formula; symmetry; system; method; result
zinc ruthenium oxide (ZnRu2O6); P321, #150; -; DFT-r2SCAN; "volume dependence of the magnetic moment, ∂ln m/∂ln V 1.19; modulus of hydrostatic compression 225 GPa"
yttrium silver scandium oxide (YAg2ScO4); R-3m, #166; ISPIN = 1; DFT-r2SCAN; "mass per unit volume 5.67 g/cc; cohesive energy (E_coh) 5.60 eV/atom"
rubidium neodymium zirconium selenide (Rb2Nd2ZrSe6); C2/m, #12; -; r2SCAN+rVV10; valence-band separation E_v1 − E_v2 0.00 eV
intermetallic Rh5PdAl4; P4/mmm, #123; -; DFT-r2SCAN; "Rh-4d N(E_F) per eV per Rh atom 0.62; Pd-4d N(E_F) per eV per Pd atom 1.03; Al-3p N(E_F) per eV per Al atom 0.092"
NiZn2Al6; P-62m; -; DFT-r2SCAN; "ε_2^inter(0.5 eV) 46; ε_2^inter(0.75 eV) 43; ε_2^inter(1 eV) 37; ε_2^inter(1.25 eV) 49; ε_2^inter(1.5 eV) 56; ε_2^inter(2 eV) 40"
intermetallic MnGa12; Im-3m, #229; -; DFT-r2SCAN; "volume dependence of the magnetic moment, ∂ln m/∂ln V 1.16; modulus of hydrostatic compression 67.2 GPa"
silver metasilicate; P212121, #19; -; r2SCAN+D3(BJ); theoretical E_g^dir 0.996 eV
silver zinc aluminum sulfide (AgZn2AlS4); I-42m, #121; temp. 300 K; DFT-r2SCAN; "percentage ratio of third-order to harmonic forces under classical thermal sampling 20; four-phonon percentage of the total scattering rate of heat-carrying phonons 23; 100 × κ_C/(κ_P + κ_C) 2"